crystal; symmetry; functional; result
ZrSi2O6; #5; PET-MAD-S 1.6 (machine-learned potential); "conventional cell volume 279.9 Å³; number of atoms in the cell 18; volume per atom 15.55 Å³"
SrCaH3(BH4); #14; r2SCAN meta-GGA; conventional cell volume (Z = 4) 438.0 Å³
cubic Cs2ZrI6; -; DFT (PBEsol); conventional cell volume (Z = 4) 1537 Å³
BiAlO3; Cm; HSE06 hybrid DFT; "conventional cell volume 119.6 Å³; number of formula units Z 2"